First-principles data

Compound	Space group	Functional	Result
NbTa2W8	#12	PET-MAD-S 1.6 (machine-learned potential)	unit cell volume 361.9 Å³; number of formula units Z 2
Sb(TeO3)Cl	#62	r2SCAN+rVV10	unit cell volume (24 atoms) 434.9 Å³
ZrVTe8	#89	PET-OMat-S (machine-learned potential)	unit cell volume (10 atoms) 309.2 Å³
GaSe	Cm	rVV10	unit cell volume (Z = 4) 205.1 Å³
TaNb2Au6In3	#65	PET-OMAD-S (machine-learned potential)	unit cell volume 435.6 Å³; number of atoms in the cell 24
Sr3Cu2O4	#12	DFT (r2SCAN)	unit cell volume 561.6 Å³; number of atoms in the cell 36
TaFe2B2	#65	r2SCAN+rVV10	unit cell volume 201.2 Å³; number of atoms in the cell 20
TiV2Se3	#194	r2SCAN+rVV10	unit cell volume (Z = 2) 220.4 Å³; volume per atom 18.37 Å³
La12Mn2Ag3Zn2	#71	DFT (r2SCAN)	unit cell volume 1148 Å³; number of atoms in the cell 38; volume per atom 30.20 Å³
Cu5(BO3)Se	#14	r2SCAN+rVV10	unit cell volume 533.2 Å³; number of formula units Z 4; volume per atom 13.33 Å³
lanthanum oxyhydroxide	#4	r2SCAN+D4	unit cell volume (8 atoms) 105.2 Å³; volume per atom 13.15 Å³
W4Se5STe2	#1	MACE-MPA-0+D3(BJ) (machine-learned potential)	unit cell volume 256.9 Å³; number of atoms in the cell 12